Computed values

tetragonal PbS5Zn4 in I-4m2 was studied in MACE-MPA-0 (machine-learned potential), where its unit cell volume (Z = 2) equals 453.5 Å³ and its volume per atom equals 22.67 Å³.
Within HSE, orthorhombic Na6O2Te in Pbam is found to have a volume of the conventional unit cell (18 atoms) of 371.0 Å³ and a volume per atom of 20.61 Å³.
orthorhombic Ge2Pd5Sc in Immm was studied in r²SCAN, where its unit cell volume (Z = 2) equals 263.5 Å³.
Within r2SCANh, monoclinic Lu6O13Sr4 in C2/m is found to have a unit cell volume of 1316 Å³ and a number of atoms in the cell of 92.
Within r²SCAN, orthorhombic AsFeTa in Pnma is found to have a unit cell volume (12 atoms) of 167.2 Å³.
Within PET-OMat-S (machine-learned potential), CsRbZnS in F-43m is found to have a cell volume of 576.4 Å³ and a number of atoms in the cell of 16.
tetragonal AcSbSe in P4/nmm was studied in r²SCAN, where its unit cell volume (6 atoms) equals 184.3 Å³.
Within HSE06+D3, tetragonal BaF12P2 in P-4m2 is found to have a cell volume of 228.9 Å³ and a number of atoms in the cell of 15.